Computed values

Q: What does r2SCAN with spin–orbit coupling give for Ti₂CS MAX phase (remark: The undoped crystal's own electrons and holes change the coefficient by 10 μV/K or more up to 10²¹ per cm³ at 300 K, up to 10²¹ at 600 K and up to 10²¹ at 900 K, and the second set's often at heavier doping and lower temperature too. Those values, of which some even have their sign reversed, hang on the overlap, and on giving electrons and holes the same relaxation time. r2SCAN can close a real gap)?
A: The intrinsic electrical conductivity divided by the relaxation time at room temperature is 140 ×10¹⁸ per Ω m s, the intrinsic electrical conductivity divided by the relaxation time at 600 K is 150 ×10¹⁸ per Ω m s and the intrinsic electrical conductivity divided by the relaxation time at 900 K is 170 ×10¹⁸ per Ω m s.

Task: estimate the r2SCAN with spin–orbit coupling result for Rb₅InPb₈ (space group #166) (remark: The undoped crystal's own electrons and holes change the coefficient by 10 μV/K or more up to 10¹⁹ per cm³ at 600 K and up to 10²⁰ at 900 K, and the second set's often at heavier doping and lower temperature too. Those values hang on the gap, and on giving electrons and holes the same relaxation time. r2SCAN usually makes a gap too narrow. HSE06 gives these bands a gap of 0.50 eV).
Answer: intrinsic electrical conductivity divided by the relaxation time at room temperature 0.0027 ×10¹⁸ per Ω m s, intrinsic electrical conductivity divided by the relaxation time at 600 K 0.33 ×10¹⁸ per Ω m s and intrinsic electrical conductivity divided by the relaxation time at 900 K 1.9 ×10¹⁸ per Ω m s

Q: What does r2SCAN with spin–orbit coupling give for copper zinc tin sulphide (space group #111) (remark: The undoped crystal's own electrons and holes change the coefficient by 10 μV/K or more up to 10¹⁸ per cm³ at 300 K, up to 10²⁰ at 600 K and up to 10²⁰ at 900 K, and the second set's often at heavier doping and lower temperature too. Those values, of which some even have their sign reversed, hang on the gap, and on giving electrons and holes the same relaxation time. r2SCAN usually makes a gap too narrow. HSE06 gives these bands a gap of 0.98 eV)?
A: The intrinsic electrical conductivity divided by the relaxation time at room temperature is 0.044 ×10¹⁸ per Ω m s, the intrinsic electrical conductivity divided by the relaxation time at 600 K is 0.80 ×10¹⁸ per Ω m s and the intrinsic electrical conductivity divided by the relaxation time at 900 K is 2.8 ×10¹⁸ per Ω m s.

Task: estimate the HSE06 with spin–orbit coupling result for AgAlSiTe₄ (space group #82).
Answer: undoped electrical conductivity over relaxation time along the a axis at 900 K 0.00026 ×10¹⁸ per Ω m s and undoped electrical conductivity over relaxation time along the c axis at 900 K 0.00035 ×10¹⁸ per Ω m s

Task: estimate the HSE06 with spin–orbit coupling result for barium tritelluride (space group #113).
Answer: undoped electrical conductivity over relaxation time along the a axis at 900 K 0.0031 ×10¹⁸ per Ω m s and undoped electrical conductivity over relaxation time along the c axis at 900 K 0.0025 ×10¹⁸ per Ω m s

Task: estimate the r2SCAN with spin–orbit coupling result for body-centered tetragonal niobium(IV) oxide (space group #88) (remark: The undoped crystal's own electrons and holes change the coefficient by 10 μV/K or more up to 10¹⁹ per cm³ at 600 K and up to 10²⁰ at 900 K, and the second set's often at heavier doping and lower temperature too. Those values, of which some even have their sign reversed, hang on the gap, and on giving electrons and holes the same relaxation time. r2SCAN usually makes a gap too narrow. HSE06 gives these bands a gap of 1.49 eV; The holes are so heavy that they may hop rather than move in bands, which the calculation assumes).
Answer: undoped electrical conductivity over relaxation time along the a axis at 600 K 0.015 ×10¹⁸ per Ω m s, undoped electrical conductivity over relaxation time along the a axis at 900 K 0.23 ×10¹⁸ per Ω m s, undoped electrical conductivity over relaxation time along the c axis at 600 K 0.015 ×10¹⁸ per Ω m s and undoped electrical conductivity over relaxation time along the c axis at 900 K 0.22 ×10¹⁸ per Ω m s

Task: estimate the r2SCAN with spin–orbit coupling result for Ga₂TeSe₄ (space group #87).
Answer: undoped electrical conductivity over relaxation time along the a axis at 900 K 0.00029 ×10¹⁸ per Ω m s and undoped electrical conductivity over relaxation time along the c axis at 900 K 0.00021 ×10¹⁸ per Ω m s

Task: estimate the r2SCAN with spin–orbit coupling result for CdGaON (space group #29) (remark: The undoped crystal's own electrons and holes change the coefficient by 10 μV/K or more up to 10¹⁸ per cm³ at 900 K, and the second set's often at heavier doping and lower temperature too. Those values hang on the gap, and on giving electrons and holes the same relaxation time. r2SCAN usually makes a gap too narrow. HSE06 gives these bands a gap of 1.64 eV).
Answer: intrinsic electrical conductivity divided by the relaxation time at 600 K 0.0015 ×10¹⁸ per Ω m s and intrinsic electrical conductivity divided by the relaxation time at 900 K 0.043 ×10¹⁸ per Ω m s

Task: estimate the r2SCAN with spin–orbit coupling result for Y₃Rh₉Sn₃Si₂ (space group #189) (remark: The undoped crystal's own electrons and holes change the coefficient by 10 μV/K or more up to 10²¹ per cm³ at 300 K, up to 10²¹ at 600 K and up to 10²¹ at 900 K, and the second set's often at heavier doping and lower temperature too. Those values, of which some even have their sign reversed, hang on the overlap, and on giving electrons and holes the same relaxation time. HSE06 gives these bands no gap).
Answer: intrinsic electrical conductivity divided by the relaxation time at room temperature 110 ×10¹⁸ per Ω m s, intrinsic electrical conductivity divided by the relaxation time at 600 K 120 ×10¹⁸ per Ω m s and intrinsic electrical conductivity divided by the relaxation time at 900 K 130 ×10¹⁸ per Ω m s

Task: estimate the HSE06 with spin–orbit coupling result for InSbTe₂ (space group #160).
Answer: intrinsic electrical conductivity divided by the relaxation time at room temperature 7.7 ×10¹⁸ per Ω m s, intrinsic electrical conductivity divided by the relaxation time at 600 K 12 ×10¹⁸ per Ω m s and intrinsic electrical conductivity divided by the relaxation time at 900 K 20 ×10¹⁸ per Ω m s

Q: What does r2SCAN with spin–orbit coupling give for silver mercuric iodide (space group #82)?
A: The undoped electrical conductivity over relaxation time along the a axis at 900 K is 0.0012 ×10¹⁸ per Ω m s and the undoped electrical conductivity over relaxation time along the c axis at 900 K is 0.0011 ×10¹⁸ per Ω m s.

Task: estimate the r2SCAN with spin–orbit coupling result for ThRh₂ (space group #194) (remark: The undoped crystal's own electrons and holes change the coefficient by 10 μV/K or more up to 10²¹ per cm³ at 300 K, up to 10²¹ at 600 K and up to 10²¹ at 900 K, and the second set's often at heavier doping and lower temperature too. Those values, of which some even have their sign reversed, hang on the overlap, and on giving electrons and holes the same relaxation time. HSE06 gives these bands no gap).
Answer: undoped electrical conductivity over relaxation time along the a axis at room temperature 90 ×10¹⁸ per Ω m s, undoped electrical conductivity over relaxation time along the a axis at 600 K 91 ×10¹⁸ per Ω m s, undoped electrical conductivity over relaxation time along the a axis at 900 K 94 ×10¹⁸ per Ω m s, undoped electrical conductivity over relaxation time along the c axis at room temperature 55 ×10¹⁸ per Ω m s, undoped electrical conductivity over relaxation time along the c axis at 600 K 60 ×10¹⁸ per Ω m s and undoped electrical conductivity over relaxation time along the c axis at 900 K 69 ×10¹⁸ per Ω m s

Task: estimate the r2SCAN with spin–orbit coupling result for CaAu₂SnSe₄ (space group #23).
Answer: undoped electrical conductivity over relaxation time along the a axis at 600 K 1.2e-05 ×10¹⁸ per Ω m s, undoped electrical conductivity over relaxation time along the a axis at 900 K 0.0014 ×10¹⁸ per Ω m s, σ_bb/τ at zero doping and T = 600 K 1.6e-05 ×10¹⁸ per Ω m s, σ_bb/τ at zero doping and T = 900 K 0.0020 ×10¹⁸ per Ω m s, undoped electrical conductivity over relaxation time along the c axis at 600 K 8.9e-06 ×10¹⁸ per Ω m s and undoped electrical conductivity over relaxation time along the c axis at 900 K 0.0013 ×10¹⁸ per Ω m s

Q: What does r2SCAN with spin–orbit coupling give for Cu2SiS3 (space group Cmc21)?
A: The undoped electrical conductivity over relaxation time along the a axis at 900 K is 0.00089 ×10¹⁸ per Ω m s, the σ_bb/τ at zero doping and T = 900 K is 0.00069 ×10¹⁸ per Ω m s and the undoped electrical conductivity over relaxation time along the c axis at 900 K is 0.0011 ×10¹⁸ per Ω m s.

Task: estimate the r2SCAN with spin–orbit coupling result for wurtzite-stannite Cu2HgGeS4 (space group Pmn21) (remark: The undoped crystal's own electrons and holes change the coefficient by 10 μV/K or more up to 10¹⁹ per cm³ at 600 K and up to 10²⁰ at 900 K, and the second set's often at heavier doping and lower temperature too. Those values, of which some even have their sign reversed, hang on the gap, and on giving electrons and holes the same relaxation time. r2SCAN usually makes a gap too narrow. HSE06 gives these bands a gap of 1.18 eV).
Answer: undoped electrical conductivity over relaxation time along the c axis at room temperature 0.0018 ×10¹⁸ per Ω m s, undoped electrical conductivity over relaxation time along the c axis at 600 K 0.16 ×10¹⁸ per Ω m s and undoped electrical conductivity over relaxation time along the c axis at 900 K 0.84 ×10¹⁸ per Ω m s

Task: estimate the r2SCAN with spin–orbit coupling result for AgPt2S4 (space group P2/m) (remark: The undoped crystal's own electrons and holes change the coefficient by 10 μV/K or more up to 10¹⁸ per cm³ at 600 K and up to 10¹⁹ at 900 K, and the second set's often at heavier doping and lower temperature too. Those values, of which some even have their sign reversed, hang on the gap, and on giving electrons and holes the same relaxation time. r2SCAN usually makes a gap too narrow. HSE06 gives these bands a gap of 1.12 eV).
Answer: largest principal value of the undoped σ/τ tensor at room temperature 0.00018 ×10¹⁸ per Ω m s, largest principal value of the undoped σ/τ tensor at 600 K 0.055 ×10¹⁸ per Ω m s, largest principal value of the undoped σ/τ tensor at 900 K 0.49 ×10¹⁸ per Ω m s, second-largest eigenvalue of the σ/τ tensor at zero doping and 300 K 0.00017 ×10¹⁸ per Ω m s, second-largest eigenvalue of the σ/τ tensor at zero doping and 600 K 0.050 ×10¹⁸ per Ω m s and second-largest eigenvalue of the σ/τ tensor at zero doping and 900 K 0.45 ×10¹⁸ per Ω m s

Task: estimate the r2SCAN with spin–orbit coupling result for SrSn₄Te₅ (space group #71) (remark: The undoped crystal's own electrons and holes change the coefficient by 10 μV/K or more up to 10¹⁸ per cm³ at 600 K and up to 10¹⁹ at 900 K, and the second set's often at heavier doping and lower temperature too. Those values hang on the gap, and on giving electrons and holes the same relaxation time. r2SCAN usually makes a gap too narrow. HSE06 gives these bands a gap of 0.48 eV).
Answer: intrinsic electrical conductivity divided by the relaxation time at room temperature 0.0016 ×10¹⁸ per Ω m s, intrinsic electrical conductivity divided by the relaxation time at 600 K 0.14 ×10¹⁸ per Ω m s and intrinsic electrical conductivity divided by the relaxation time at 900 K 0.99 ×10¹⁸ per Ω m s

Task: estimate the r2SCAN with spin–orbit coupling result for ordered SnTe₀.₂₅Se₀.₅S₀.₂₅ (space group #10) (remark: The undoped crystal's own electrons and holes change the coefficient by 10 μV/K or more up to 10¹⁹ per cm³ at 300 K, up to 10²⁰ at 600 K and up to 10²⁰ at 900 K, and the second set's often at heavier doping and lower temperature too. Those values, of which some even have their sign reversed, hang on the overlap, and on giving electrons and holes the same relaxation time. r2SCAN can close a real gap. HSE06 gives these bands no gap).
Answer: undoped conductivity-to-relaxation-time ratio in the third most conductive principal direction at room temperature 12 ×10¹⁸ per Ω m s, undoped conductivity-to-relaxation-time ratio in the third most conductive principal direction at 600 K 14 ×10¹⁸ per Ω m s and undoped conductivity-to-relaxation-time ratio in the third most conductive principal direction at 900 K 19 ×10¹⁸ per Ω m s

Task: estimate the HSE06 with spin–orbit coupling result for SrMgSn (space group Pnma).
Answer: undoped electrical conductivity over relaxation time along the c axis at room temperature 1.2 ×10¹⁸ per Ω m s, undoped electrical conductivity over relaxation time along the c axis at 600 K 3.7 ×10¹⁸ per Ω m s and undoped electrical conductivity over relaxation time along the c axis at 900 K 7.4 ×10¹⁸ per Ω m s

Task: estimate the r2SCAN with spin–orbit coupling result for ErBi₂O₄Cl (space group #123).
Answer: undoped electrical conductivity over relaxation time along the a axis at 900 K 0.00018 ×10¹⁸ per Ω m s and undoped electrical conductivity over relaxation time along the c axis at 900 K 0.00010 ×10¹⁸ per Ω m s

Q: What does r2SCAN with spin–orbit coupling give for Ba₆BiP₃ (space group #11) (remark: The undoped crystal's own electrons and holes change the coefficient by 10 μV/K or more up to 10¹⁸ per cm³ at 600 K and up to 10¹⁹ at 900 K, and the second set's often at heavier doping and lower temperature too. Those values hang on the gap, and on giving electrons and holes the same relaxation time. r2SCAN usually makes a gap too narrow. HSE06 gives these bands a gap of 0.78 eV)?
A: The largest principal value of the undoped σ/τ tensor at room temperature is 7.5e-05 ×10¹⁸ per Ω m s, the largest principal value of the undoped σ/τ tensor at 600 K is 0.055 ×10¹⁸ per Ω m s, the largest principal value of the undoped σ/τ tensor at 900 K is 0.61 ×10¹⁸ per Ω m s, the second-largest eigenvalue of the σ/τ tensor at zero doping and 300 K is 1.8e-05 ×10¹⁸ per Ω m s, the second-largest eigenvalue of the σ/τ tensor at zero doping and 600 K is 0.0086 ×10¹⁸ per Ω m s and the second-largest eigenvalue of the σ/τ tensor at zero doping and 900 K is 0.071 ×10¹⁸ per Ω m s.

Q: What does r2SCAN with spin–orbit coupling give for CaSn5Te6 (space group C2/m) (remark: The undoped crystal's own electrons and holes change the coefficient by 10 μV/K or more up to 10¹⁸ per cm³ at 600 K and up to 10¹⁹ at 900 K, and the second set's often at heavier doping and lower temperature too. Those values hang on the gap, and on giving electrons and holes the same relaxation time. r2SCAN usually makes a gap too narrow. HSE06 gives these bands a gap of 0.51 eV)?
A: The undoped conductivity-to-relaxation-time ratio in the third most conductive principal direction at room temperature is 0.00034 ×10¹⁸ per Ω m s, the undoped conductivity-to-relaxation-time ratio in the third most conductive principal direction at 600 K is 0.066 ×10¹⁸ per Ω m s and the undoped conductivity-to-relaxation-time ratio in the third most conductive principal direction at 900 K is 0.66 ×10¹⁸ per Ω m s.

Task: estimate the HSE06 with spin–orbit coupling result for Hf2Se3S (space group P-3m1).
Answer: undoped electrical conductivity over relaxation time along the a axis at 600 K 0.00032 ×10¹⁸ per Ω m s, undoped electrical conductivity over relaxation time along the a axis at 900 K 0.020 ×10¹⁸ per Ω m s, undoped electrical conductivity over relaxation time along the c axis at 600 K 0.00011 ×10¹⁸ per Ω m s and undoped electrical conductivity over relaxation time along the c axis at 900 K 0.0069 ×10¹⁸ per Ω m s

Q: What does HSE06 with spin–orbit coupling give for Zn₂In₂S₅ (space group #186)?
A: The undoped electrical conductivity over relaxation time along the a axis at 600 K is 0.0013 ×10¹⁸ per Ω m s and the undoped electrical conductivity over relaxation time along the a axis at 900 K is 0.033 ×10¹⁸ per Ω m s.